Simulation summary

silver chromium diselenide (AgCrSe2) (space group P-3m1) was studied in r²SCAN, where its effective density of valence states at 300 K equals 4e+19 per cm³, its distance to the next valence band of its spin equals 0.00 eV and its distance to the valence top of the other spin equals 0.09 eV.
La3RuPb (space group P6_3/mmc) was studied in r²SCAN, where its volume equals 30 Å³/atom.
Within r2SCAN+U, CsKMoF6 (space group P-31c) is found to have an other spins edge below the valence band top of 2.98 eV and an other spins edge above the conduction band bottom of 1.08 eV.
Within r2SCAN+rVV10, K3Tc4O12 (space group Im-3m) is found to have a shear modulus of 131 GPa and a Young's modulus of 328 GPa.
Within PBEsol, W3Au (space group Pm-3n) (uniaxially strained by +1.6% along [111], zero transverse strain) is found to have an energy relative to the unstrained cell of 4.185 meV/atom and a uniaxial stress, positive in tension of 5.297 GPa.
Within r²SCAN, BaCo2Ga6Al3 (space group P6/mmm) is found to have a computed band gap of 0.0 eV.
Within r²SCAN, Nb2MoRh (space group P4/mmm) is found to have an interband ε2 (3 eV) of 21 and an interband ε2 (5 eV) of 16.
Within r²SCAN, the Ti4Si3As5 (001) surface (space group P-42m) is found to have a surface energy of 0.9 J/m2.
NaPd2PtSi2 (space group Imm2) was studied in r²SCAN, where its reflectance (450 nm) equals 45 %, its reflectance (550 nm) equals 49 %, its reflectance (633 nm) equals 53 % and its reflectance (650 nm) equals 54 %.
Within MACE-MPA-0 (machine-learned potential), Ba2SrRuS6 (space group I4/m) is found to have a bulk modulus of 59 GPa.
Within G0W0@r2SCAN, Hf2CSe (space group P6_3/mmc) (start: r²SCAN) is found to have a lifetime of electrons at 2 eV by G0W0 of 12.2 fs, an inelastic mean free path of electrons at 2 eV by G0W0 of 6.1 nm, a lifetime of holes at 2 eV by G0W0 of 9.6 fs, an inelastic mean free path of holes at 2 eV by G0W0 of 5.4 nm and an inelastic mean free path of electrons at 5 eV by G0W0 of 1.0 nm.
Within r²SCAN, La12Pd5Sn (space group Immm) is found to have an electrons per atom (filled shells, La 5d) of 2.1, a band centre from the Fermi level (filled shells, La 5d) of -1.52 eV, an electrons per atom (filled shells, La 4f) of 0.1, a band centre from the Fermi level (filled shells, La 4f) of -1.69 eV, an electrons per atom (filled shells, Pd 4d) of 9.1 and a band centre from the Fermi level (filled shells, Pd 4d) of -3.64 eV.
Within r2SCAN+SOC, free holes in cubic barium titanate (space group Pm-3m) is found to have a Seebeck coefficient at 600 K (doping 1e+18 per cm³) of 826 μV/K, a Seebeck coefficient at 600 K (doping 1e+19 per cm³) of 628 μV/K, a Seebeck coefficient at 600 K (doping 1e+20 per cm³) of 430 μV/K and a Seebeck coefficient at 600 K (doping 1e+21 per cm³) of 235 μV/K.
Within HSE06+SOC, free holes in ordered CdSe0.5S0.5 (space group I-42d) is found to have a Seebeck coefficient at 900 K (doping 1e+18 per cm³) of 705 μV/K, a Seebeck coefficient at 900 K (doping 1e+19 per cm³) of 507 μV/K, a Seebeck coefficient at 900 K (doping 1e+20 per cm³) of 314 μV/K and a Seebeck coefficient at 900 K (doping 1e+21 per cm³) of 148 μV/K.
La5Cu2Al (space group I4/mcm) was studied in r²SCAN, where its net moment equals 0.1 μB/atom.
Within r²SCAN, LaCuP (space group P6_3/mmc) is found to have a volume of 20 Å³/atom.